Q: What does DFT-HSE06 give for tetragonal Ag1 Br5 Cs2 Pd1 (space group P4/mmm)?
A: The calculated lowest direct bandgap is 1.92 eV and the calculated band-gap energy (incl. SOC) is 1.04 eV.

Q: What does DFT-HSE06 give for LiCuNiF6 (space group P42nm)?
A: The calculated lowest direct bandgap is 2.63 eV.

Task: estimate the DFT-HSE06 result for monoclinic Cu1 S3 Sb1 (space group P2₁/c).
Answer: calculated lowest direct bandgap 1.78 eV

Q: What does DFT-HSE06 give for monoclinic Ca3 P14 Si8 (space group P2₁/c)?
A: The calculated lowest direct bandgap is 1.94 eV and the calculated band-gap energy (incl. SOC) is 1.52 eV.

Q: What does DFT-HSE06 give for tetragonal Cl10 K4 O1 Tc2 (space group I4/mmm)?
A: The calculated lowest direct bandgap is 3.00 eV.

Task: estimate the DFT-HSE06 result for ZnNiGeO4 (space group P4122).
Answer: calculated lowest direct bandgap 3.76 eV

Q: What does DFT-HSE06 give for trigonal Al1 Fe1 H6 Li1 (space group P31c)?
A: The calculated lowest direct bandgap is 3.52 eV.

Task: estimate the DFT-HSE06 result for cubic Fe2 K9 O7 (space group P2₁3).
Answer: calculated lowest direct bandgap 3.37 eV

Task: estimate the DFT-r2SCAN result for monoclinic Cu3 La3 O20 Sr6 Ti3 (space group Cm).
Answer: calculated lowest direct bandgap 0.49 eV

Q: What does DFT-r2SCAN give for rhombohedral Ca2 Lu1 O6 Sb1 (space group R3̄)?
A: The calculated lowest direct bandgap is 4.65 eV and the calculated band-gap energy (incl. SOC) is 4.29 eV.

Q: What does DFT-HSE06 give for NaCd2Zn2As3 (space group R-3m)?
A: The calculated lowest direct bandgap is 0.43 eV, the calculated band-gap energy (incl. SOC) is 0.32 eV and the calculated direct gap E_g,dir with spin-orbit coupling included is 0.32 eV.

Q: What does DFT-HSE06 give for GaAl2Sb3 (space group Cc)?
A: The calculated lowest direct bandgap is 1.58 eV and the calculated band-gap energy (incl. SOC) is 1.36 eV.

Q: What does DFT-HSE06 give for TlVCl2F (space group P4/mmm)?
A: The calculated lowest direct bandgap is 2.46 eV and the calculated band-gap energy (incl. SOC) is 2.12 eV.

Q: What does DFT-HSE06 give for orthorhombic N3 Pu1 W1 (space group Ama2)?
A: The calculated lowest direct bandgap is 0.95 eV.

Q: What does DFT-HSE06 give for trigonal Ba6 Hf1 S6 Te4 (space group P3̄)?
A: The calculated lowest direct bandgap is 1.05 eV.

Task: estimate the DFT-HSE06 result for orthorhombic Ca1 O3 Sn2 (space group Pnma).
Answer: calculated lowest direct bandgap 2.46 eV, calculated band-gap energy (incl. SOC) 2.42 eV, ρ 4.75 g/cm^3 and energy relative to competing phases 93 meV atom⁻¹

Task: estimate the DFT-HSE06 result for GdSI (space group Pmmn).
Answer: calculated lowest direct bandgap 3.58 eV

Task: estimate the DFT-HSE06 result for monoclinic Cr2 Na3 Se6 U1 (space group C2/m).
Answer: calculated lowest direct bandgap 0.51 eV

Task: estimate the DFT-HSE06 result for tetragonal aluminum phosphide (AlP) (space group P4₂/mnm).
Answer: calculated lowest direct bandgap 2.58 eV
Experimentally, AlP (cubic, F-43m) has a smallest direct gap of 3.6 eV (4.2 K, at Γ point).

Task: estimate the DFT-HSE06 result for orthorhombic Cu1 H4 Li1 Rb2 (space group Fddd).
Answer: calculated lowest direct bandgap 3.18 eV and calculated band-gap energy (incl. SOC) 3.17 eV

Q: What does DFT-HSE06 give for monoclinic Cs3 Pm2 Se6 Tb1 (space group C2/m) (remark: 4f levels left out)?
A: The calculated lowest direct bandgap is 2.97 eV.

Task: estimate the DFT-HSE06 result for Hg3Te2Br2 (space group I213).
Answer: calculated lowest direct bandgap 2.66 eV, calculated band-gap energy (incl. SOC) 2.47 eV and calculated direct gap E_g,dir with spin-orbit coupling included 2.51 eV
In experiments on it, the band gap is 2.7 eV (cubic).

Task: estimate the DFT-HSE06 result for monoclinic Fe2 Na3 O6 Sn1 (space group C2).
Answer: calculated lowest direct bandgap 1.90 eV and calculated band-gap energy (incl. SOC) 1.90 eV

Q: What does DFT-HSE06 give for triclinic Cl6 H1 I1 Tc1 (space group P1)?
A: The calculated lowest direct bandgap is 2.53 eV.

Task: estimate the DFT-HSE06 result for monoclinic Mn1 O6 Os1 Sb2 (space group P2₁/c).
Answer: calculated lowest direct bandgap 1.52 eV

Task: estimate the DFT-HSE06 result for SrAgVTe3 (space group P21/m).
Answer: calculated lowest direct bandgap 0.75 eV

Task: estimate the DFT-HSE06 result for Tl3ReClF6 (space group P4/mbm).
Answer: calculated lowest direct bandgap 3.56 eV

Q: What does DFT-HSE06 give for orthorhombic Be1 Ni1 O4 Pd1 (space group Imma)?
A: The calculated lowest direct bandgap is 1.52 eV.